Bi2I2Mg in R-3m / r²SCAN+rVV10 / unit-cell volume (hexagonal axes) 554.9 Å³ / number of formula units Z 3
HfTiCo2Sb2 in R3m / PET-OMat-S (machine-learned potential) / unit-cell volume (hexagonal axes) 321.7 Å³ / number of formula units Z 3
C4H14I6N2Pb in P21/c / r²SCAN+rVV10 / unit-cell volume (Z = 2) 939.6 Å³ / volume per atom 17.40 Å³
GaAl2As3 in Immm / SevenNet-0 (machine-learned potential) / unit-cell volume 226.2 Å³ / number of atoms in the cell 12 / volume per atom 18.85 Å³
Y6Ga2CN in P4/mmm / r2SCAN / unit-cell volume (10 atoms) 220.6 Å³
As2Ba4Te in I-42d / r²SCAN+rVV10 / unit-cell volume (Z = 4) 1026 Å³
As2OY3 in P4/nmm / r2SCAN / unit-cell volume (12 atoms) 260.0 Å³
Ba6MgO2Pb in Fm-3m / HSE06 / unit-cell volume 1359 Å³ / number of atoms in the cell 40
BaZn2 in Imma / r2SCAN / unit-cell volume (Z = 4) 308.9 Å³
RbTlH2Cl4 in I422 / r²SCAN+rVV10 / unit-cell volume 391.0 Å³ / number of formula units Z 2
B4CrNb4Os in P4/m / MACE-MPA-0 (machine-learned potential) / unit-cell volume (Z = 1) 118.4 Å³
Cd5OS4 in I-4m2 / PET-OMAD-S (machine-learned potential) / unit-cell volume 453.5 Å³ / number of formula units Z 2 / volume per atom 22.68 Å³
L12 TiIr3 in Pm-3m / vdW-DF-C09 / unit-cell volume (4 atoms) 56.57 Å³
FeMnO6Sb2 in Cm / MACE-MPA-0 (machine-learned potential) (remark: doubtful: it relaxed to a cell whose proportions differ from the given one's by over 8%) / unit-cell volume 278.3 Å³ / number of atoms in the cell 20 / volume per atom 13.91 Å³
CsSnBi in Pnma / r2SCAN / unit-cell volume 1156 Å³ / number of atoms in the cell 24
SrNiGe3 in I4mm / LDA / unit-cell volume (10 atoms) 182.1 Å³ / volume per atom 18.21 Å³